DFT (r2SCAN) run on Pu (P21/m) finished: partial DOS of Pu 6d states at E_F per eV and Pu atom = 0.43, partial DOS of Pu 5f states at E_F per eV and Pu atom = 1.36
DFT (r2SCAN) run on Ca2CuAl (Amm2) finished: partial DOS of Ca 3d states at E_F per eV and Ca atom = 0.56, partial DOS of Cu 3d states at E_F per eV and Cu atom = 0.089, partial DOS of Al 3p states at E_F per eV and Al atom = 0.86
DFT (r2SCAN) run on CaRh2Al2 (P4/nmm) finished: partial DOS of Ca 3d states at E_F per eV and Ca atom = 0.19, partial DOS of Rh 4d states at E_F per eV and Rh atom = 0.30, partial DOS of Al 3p states at E_F per eV and Al atom = 0.36
DFT (r2SCAN) run on Ca2Pd4GaSi3 (P-4m2) finished: partial DOS of Ca 3d states at E_F per eV and Ca atom = 0.42, partial DOS of Pd 4d states at E_F per eV and Pd atom = 0.26, partial DOS of Ga 4s states at E_F per eV and Ga atom = 0.049, partial DOS of Ga 4p states at E_F per eV and Ga atom = 0.49, partial DOS of Si 3p states at E_F per eV and Si atom = 0.54
DFT (r2SCAN) run on Ca3Pd8Pt (R-3m) finished: partial DOS of Ca 3d states at E_F per eV and Ca atom = 0.12, partial DOS of Pd 4d states at E_F per eV and Pd atom = 0.73, partial DOS of Pt 5d states at E_F per eV and Pt atom = 0.97
DFT (r2SCAN) run on CaCuAl4 (Cmcm, No. 63) finished: partial DOS of Ca 3d states at E_F per eV and Ca atom = 0.30, partial DOS of Cu 3d states at E_F per eV and Cu atom = 0.049, partial DOS of Al 3p states at E_F per eV and Al atom = 0.20
DFT (r2SCAN) run on Sr2Zn3Al (Cm, No. 8) finished: partial DOS of Sr 4d states at E_F per eV and Sr atom = 0.64, partial DOS of Zn 3d states at E_F per eV and Zn atom = 0.006, partial DOS of Al 3p states at E_F per eV and Al atom = 0.45
DFT (r2SCAN) run on Ti3RhIr2 (P4/mmm, No. 123) finished: partial DOS of Ti 3d states at E_F per eV and Ti atom = 1.25, partial DOS of Rh 4d states at E_F per eV and Rh atom = 0.39, partial DOS of Ir 5d states at E_F per eV and Ir atom = 0.31
DFT (r2SCAN) run on Nb6FeRu (I4/mmm) finished: partial DOS of Nb 4d states at E_F per eV and Nb atom = 0.58, partial DOS of Fe 3d states at E_F per eV and Fe atom = 0.52, partial DOS of Ru 4d states at E_F per eV and Ru atom = 0.37
DFT (r2SCAN) run on Pd7BiSb2 (I4/mmm, No. 139) finished: partial DOS of Pd 4d states at E_F per eV and Pd atom = 0.42, partial DOS of Bi 6s states at E_F per eV and Bi atom = 0.081, partial DOS of Bi 6p states at E_F per eV and Bi atom = 0.74, partial DOS of Sb 5s states at E_F per eV and Sb atom = 0.065, partial DOS of Sb 5p states at E_F per eV and Sb atom = 0.61
DFT (r2SCAN) run on BaAu3Al2 (Cmcm, No. 63) finished: partial DOS of Ba 5d states at E_F per eV and Ba atom = 0.74, partial DOS of Au 5d states at E_F per eV and Au atom = 0.093, partial DOS of Al 3p states at E_F per eV and Al atom = 0.54
DFT (r2SCAN) run on Ca3NiZn3 (C2/m, No. 12) finished: partial DOS of Ca 3d states at E_F per eV and Ca atom = 0.56, partial DOS of Ni 3d states at E_F per eV and Ni atom = 0.46, partial DOS of Zn 3d states at E_F per eV and Zn atom = 0.006
DFT (r2SCAN) run on Pd8ZnAs2 (Cm) finished: partial DOS of Pd 4d states at E_F per eV and Pd atom = 0.37, partial DOS of Zn 3d states at E_F per eV and Zn atom = 0.010, partial DOS of As 4s states at E_F per eV and As atom = 0.095, partial DOS of As 4p states at E_F per eV and As atom = 0.49
DFT (r2SCAN) run on Pt9InSb2 (P4/mmm, No. 123) finished: partial DOS of Pt 5d states at E_F per eV and Pt atom = 0.32, partial DOS of In 5s states at E_F per eV and In atom = 0.020, partial DOS of In 5p states at E_F per eV and In atom = 0.12, partial DOS of Sb 5s states at E_F per eV and Sb atom = 0.045, partial DOS of Sb 5p states at E_F per eV and Sb atom = 0.39
DFT (r2SCAN) run on NbNi2Pt8 (C2/m, No. 12) finished: partial DOS of Nb 4d states at E_F per eV and Nb atom = 0.84, partial DOS of Ni 3d states at E_F per eV and Ni atom = 1.30, partial DOS of Pt 5d states at E_F per eV and Pt atom = 0.75
DFT (r2SCAN) run on YRh4Zn3 (P4/mmm) finished: partial DOS of Y 4d states at E_F per eV and Y atom = 0.32, partial DOS of Rh 4d states at E_F per eV and Rh atom = 0.60, partial DOS of Zn 3d states at E_F per eV and Zn atom = 0.015
DFT (r2SCAN) run on Sr2P3 (Pnna) finished: partial DOS of Sr 4d states at E_F per eV and Sr atom = 0.19, partial DOS of P 3p states at E_F per eV and P atom = 0.29
DFT (r2SCAN) run on Mo3Cr (Fm-3m, No. 225) finished: partial DOS of Mo 4d states at E_F per eV and Mo atom = 0.42, partial DOS of Cr 3d states at E_F per eV and Cr atom = 0.41
DFT (r2SCAN) run on WIr2 (Pnma, No. 62) finished: partial DOS of W 5d states at E_F per eV and W atom = 0.22, partial DOS of Ir 5d states at E_F per eV and Ir atom = 0.21
DFT (r2SCAN) run on Y3Mg3Pd2Au (P-62m, No. 189) finished: partial DOS of Y 4d states at E_F per eV and Y atom = 1.40, partial DOS of Pd 4d states at E_F per eV and Pd atom = 0.14, partial DOS of Au 5d states at E_F per eV and Au atom = 0.078
DFT (r2SCAN) run on Ag4In5 (C2/m, No. 12) finished: partial DOS of Ag 4d states at E_F per eV and Ag atom = 0.048, partial DOS of In 5s states at E_F per eV and In atom = 0.12, partial DOS of In 5p states at E_F per eV and In atom = 0.38
r2SCAN+U run on BaLa2TiO5 (Immm, No. 71) finished: partial DOS of Ba 5d states at E_F per eV and Ba atom = 0.079, partial DOS of La 5d states at E_F per eV and La atom = 0.046, partial DOS of La 4f states at E_F per eV and La atom = 0.013, partial DOS of Ti 3d states at E_F per eV and Ti atom = 0.030, partial DOS of O 2p states at E_F per eV and O atom = 0.004
r2SCAN+rVV10 run on Ag4AuTe5 (I4/m, No. 87) finished: partial DOS of Ag 4d states at E_F per eV and Ag atom = 0.15, partial DOS of Au 5d states at E_F per eV and Au atom = 0.19, partial DOS of Te 5s states at E_F per eV and Te atom = 0.012, partial DOS of Te 5p states at E_F per eV and Te atom = 0.76
DFT (r2SCAN) run on Ca2PdAlO6 (P21/c, No. 14) finished: partial DOS of Ca 3d states at E_F per eV and Ca atom = 0.063, partial DOS of Pd 4d states at E_F per eV and Pd atom = 1.15, partial DOS of Al 3p states at E_F per eV and Al atom = 0.008, partial DOS of O 2p states at E_F per eV and O atom = 0.67